formula, space group, functional, HSE06 vibrational entropy S_vib at 298 K [J/(mol K)], HSE06 harmonic constant-volume heat capacity C_V at 298 K [J/(mol K)], upper edge divided by lower edge of the lowest-frequency gap in the HSE06 phonon spectrum (set to 1 without a gap), HSE06 hybrid-functional frequency of the top Gamma-point mode excluding the LO shift [cm⁻¹], HSE06 most negative phonon frequency (0 if no imaginary modes) [cm⁻¹], "lowest zone-center optical phonon frequency (HSE06, imaginary shown as negative) [cm⁻¹]"
gallium chromium oxide GaCrO3, C2/c, "harmonic phonons in HSE06 (as a correction to r2SCAN's, with PBEsol+U's Born charges)", 76.0, 88.0, 1, 771, 0, 119